r2SCAN gives ZrCu5 in P6/mmm a volume of the conventional unit cell of 81.66 Å³ and a number of atoms in the cell of 6.